Computed values

compound & symmetry & case & method & result \\
\hline
La2Al2GeS8 & Cmc21 & - & r2SCAN & rms displacement along one axis at 0 K (La) 0.039 Å; rms displacement along one axis at 0 K (Al) 0.051 Å; rms displacement along one axis at 0 K (Ge) 0.041 Å; rms displacement along one axis at 0 K (S) 0.054 Å \\
LiCaP & Pnma & (210) surface & r2SCAN & surface energy 0.8 J/m² \\